Computed values

monoclinic GaAgGe2Se6 (space group Cc) by strained cells' levels (r2SCAN, without spin-orbit coupling) → conduction-band deformation potential 1.2 eV